Computed values

We ran r2SCAN on CrMnAlB2 in Amm2 and found that its intraband plasma frequency is 2.61 eV, its v_F,rms is 2.49 ×10⁵ m/s, its electrical resistivity times electron MFP is 19.9 ×10⁻¹⁶ Ω m², its smallest principal plasma frequency is 1.10 eV, its maximum plasma frequency is 4.09 eV and its resistivity–mean free path product along the best axis is 8.80 ×10⁻¹⁶ Ω m². We ran r2SCAN on Nb3Ni6Al2 in Im-3m and found that its intraband plasma frequency is 3.43 eV, its v_F,rms is 2.63 ×10⁵ m/s and its electrical resistivity times electron MFP is 12.0 ×10⁻¹⁶ Ω m². We ran r2SCAN on Ga2In4Sr in Cmmm and found that its intraband plasma frequency is 5.69 eV, its v_F,rms is 8.28 ×10⁵ m/s, its electrical resistivity times electron MFP is 13.6 ×10⁻¹⁶ Ω m², its smallest principal plasma frequency is 5.02 eV, its maximum plasma frequency is 6.05 eV and its resistivity–mean free path product along the best axis is 12.0 ×10⁻¹⁶ Ω m². When Ga4RhCa in Cmcm is calculated with r2SCAN, the intraband plasma frequency is 4.92 eV, the v_F,rms is 6.75 ×10⁵ m/s, the electrical resistivity times electron MFP is 14.5 ×10⁻¹⁶ Ω m², the smallest principal plasma frequency is 4.24 eV, the maximum plasma frequency is 6.03 eV and the resistivity–mean free path product along the best axis is 9.60 ×10⁻¹⁶ Ω m². When Bi4Cd3Ba2 in Cmce is calculated with r2SCAN+rVV10, the intraband plasma frequency is 2.85 eV, the v_F,rms is 5.38 ×10⁵ m/s, the electrical resistivity times electron MFP is 39.5 ×10⁻¹⁶ Ω m², the smallest principal plasma frequency is 1.30 eV, the maximum plasma frequency is 4.43 eV and the resistivity–mean free path product along the best axis is 19.3 ×10⁻¹⁶ Ω m². We ran r2SCAN on Ir4FeTi5 in P4/mmm and found that its intraband plasma frequency is 4.15 eV, its v_F,rms is 3.52 ×10⁵ m/s, its electrical resistivity times electron MFP is 11.3 ×10⁻¹⁶ Ω m², its smallest principal plasma frequency is 4.06 eV, its maximum plasma frequency is 4.19 eV and its resistivity–mean free path product along the best axis is 10.9 ×10⁻¹⁶ Ω m². When TiCo2Ge in P63/mmc is calculated with r2SCAN, the intraband plasma frequency is 2.08 eV, the v_F,rms is 2.46 ×10⁵ m/s, the electrical resistivity times electron MFP is 30.2 ×10⁻¹⁶ Ω m², the smallest principal plasma frequency is 1.83 eV, the maximum plasma frequency is 2.19 eV and the resistivity–mean free path product along the best axis is 29.3 ×10⁻¹⁶ Ω m². When RuLa4Se2S in P2/m is calculated with r2SCAN+rVV10, the intraband plasma frequency is 2.61 eV, the v_F,rms is 3.15 ×10⁵ m/s, the electrical resistivity times electron MFP is 24.5 ×10⁻¹⁶ Ω m², the smallest principal plasma frequency is 2.04 eV, the maximum plasma frequency is 3.09 eV and the resistivity–mean free path product along the best axis is 18.1 ×10⁻¹⁶ Ω m².